* monoclinic Re₂Fe₃Al₄ (C2/m): r²SCAN density ρ 8.95 g/cm3, energy relative to competing phases 129 meV per atom, atomisation energy per atom 4.96 eV atom⁻¹, electronic density of states at the Fermi level N(EF) 0.35 per eV per atom
* tetragonal TaFePd₆ (P4/mmm): r²SCAN density ρ 12.24 g/cm3, energy relative to competing phases 28 meV per atom, atomisation energy per atom 4.97 eV atom⁻¹, electronic density of states at the Fermi level N(EF) 0.34 per eV per atom
* monoclinic MgAg₂SiS₂TeSe (Cc): r²SCAN density ρ 4.261 g/cm3, average nearest-neighbour interatomic distance 2.301 Å, lattice constant a 10.70 Å, unit cell dimension b 8.523 Å, unit cell dimension c 9.218 Å, conventional-cell β 92.37 °
* orthorhombic HCl: r2SCAN+rVV10 density ρ 1.68 g/cm3, energy relative to competing phases -526 meV per atom, atomisation energy per atom 2.46 eV atom⁻¹; vs measured: density = 1.56 g/cm³ (solid, corrected to 0 K)
* tetragonal CdZnSi₂As₄ (I-4): r²SCAN density ρ 4.89 g/cm3, energy relative to competing phases 11 meV per atom, atomisation energy per atom 3.14 eV atom⁻¹
* monoclinic FeSb₃(PO₄)₄ (Pm): r2SCAN+U density ρ 4.14 g/cm3
* WIr8Pb (I4/mmm): r²SCAN density ρ 19.45 g/cm3, energy relative to competing phases 73 meV per atom, atomisation energy per atom 6.86 eV atom⁻¹, electronic density of states at the Fermi level N(EF) 0.64 per eV per atom
* triclinic PtVSbS₆ (P-1): r2SCAN+rVV10 density ρ 5.06 g/cm3, energy relative to competing phases 4 meV per atom, atomisation energy per atom 4.18 eV atom⁻¹
* tetragonal MgZr₂ScRu₂ (P4mm): r²SCAN density ρ 6.621 g/cm3, average nearest-neighbour interatomic distance 2.852 Å
* tetragonal ZrZnGe₂ (P4/mmm): r²SCAN density ρ 7.25 g/cm3, energy relative to competing phases 189 meV per atom, atomisation energy per atom 4.01 eV atom⁻¹, electronic density of states at the Fermi level N(EF) 0.44 per eV per atom
* amorphous Zr75Mo25: r²SCAN (remark: a learned potential made the glass) density ρ 7.20 g/cm3
* ScRhCu2 (P1), no spin: r²SCAN density ρ 7.93 g/cm3, atomisation energy per atom 4.74 eV atom⁻¹, electronic density of states at the Fermi level N(EF) 0.316 per eV per atom
* SnSO4 (Pnma): r²SCAN density ρ 4.01 g/cm3, energy relative to competing phases 39 meV per atom, atomisation energy per atom 4.36 eV atom⁻¹; vs measured: density = 4.18 g/cm³ (given as specific gravity)
* tetragonal Mn₂FeZnN (P4/mmm): r²SCAN density ρ 6.88 g/cm3, energy relative to competing phases 44 meV per atom, atomisation energy per atom 3.76 eV atom⁻¹, electronic density of states at the Fermi level N(EF) 0.21 per eV per atom
* rhombohedral SbAsSe₃ (R3m): r2SCAN+rVV10 density ρ 5.75 g/cm3, energy relative to competing phases 41 meV per atom, atomisation energy per atom 2.96 eV atom⁻¹
* orthorhombic BaPF (P222₁): r²SCAN density ρ 4.11 g/cm3, atomisation energy per atom 4.66 eV atom⁻¹
* alpha-AlF₃ (R-3c): GGA-PBEsol density ρ 3.104 g/cm3, average nearest-neighbour interatomic distance 1.810 Å, lattice constant a 4.986 Å, unit cell dimension c 12.52 Å, mean Al-site bond distance (CN = 6) 1.810 Å; vs measured: density = 3.197 g/cm³ (293 K), a = 4.93 Å
* alpha-As₂Te₃ (C2/m): r2SCAN+rVV10 density ρ 6.04 g/cm3, energy relative to competing phases -7 meV per atom, atomisation energy per atom 2.73 eV atom⁻¹; vs measured: density = 6.25 g/cm³ (monoclinic), cohesive energy = 2.64 eV per atom (heats of formation)
* amorphous Ti62Nb23Sc10Zr5 oxide: r2SCAN+rVV10 (remark: a learned potential made the glass) density ρ 4.26 g/cm3
* NaCl-type HgO: r²SCAN density ρ 12.56 g/cm3, atomisation energy per atom 1.89 eV atom⁻¹, electronic density of states at the Fermi level N(EF) 0.296 per eV per atom; vs measured: HgO (Pnma): cohesive energy = 401.32 kJ/mol, or 2.0797 eV per atom (enthalpy of atomisation at 298 K); HgO (montroydite, Pnma): density = 11.1 g/cm³
* BaLaZnRuO6 (P1): r²SCAN density ρ 6.99 g/cm3, energy relative to competing phases 20 meV per atom, atomisation energy per atom 5.43 eV atom⁻¹
* monoclinic MoGa₂B (P2/c): r²SCAN density ρ 7.00 g/cm3, energy relative to competing phases 41 meV per atom, atomisation energy per atom 4.61 eV atom⁻¹, electronic density of states at the Fermi level N(EF) 0.25 per eV per atom
* rhombohedral NiHfO₃ (R-3): r2SCAN+U density ρ 8.37 g/cm3
* trigonal Mg₂ZrN₂ (P-3m1): vdW-DF-cx density ρ 4.09 g/cm3, energy relative to competing phases 76 meV per atom, electronic density of states at the Fermi level N(EF) 0.25 per eV per atom
* amorphous In₀.₆₄Sn₀.₂₉Ga₀.₀₇Ox: r2SCAN+rVV10 (remark: a learned potential made the glass) density ρ 6.69 g/cm3
* triclinic Bi₂S₅ (P1): r2SCAN+rVV10 density ρ 5.15 g/cm3, energy relative to competing phases 24 meV per atom, atomisation energy per atom 3.23 eV atom⁻¹
* amorphous Ta₀.₅₄Nb₀.₂₁Zr₀.₁₅Hf₀.₁O₂.₃₈: r2SCAN+rVV10 (remark: a learned potential made the glass) density ρ 6.83 g/cm3
* cubic TiSe₃O₈ (Ia-3): r2SCAN+rVV10 density ρ 4.36 g/cm3, energy relative to competing phases 68 meV per atom, atomisation energy per atom 4.36 eV atom⁻¹
* orthorhombic Mg₅Zn₂O₇ (Pmmn): r²SCAN density ρ 4.59 g/cm3, energy relative to competing phases 30 meV per atom, atomisation energy per atom 4.80 eV atom⁻¹
* orthorhombic La₇Pd₂Ag₂ (Imm2): r²SCAN density ρ 6.84 g/cm3
* orthorhombic LuTe₃ (Cmcm): r2SCAN+D4 density ρ 7.90 g/cm3, energy relative to competing phases 44 meV per atom, electronic density of states at the Fermi level N(EF) 0.20 per eV per atom
* EuAgSF (P4/nmm): GGA-PBEsol density ρ 7.375 g/cm3, average nearest-neighbour interatomic distance 2.573 Å, lattice constant a 3.963 Å, unit cell dimension c 8.914 Å, mean S-site bond distance (CN = 4) 2.681 Å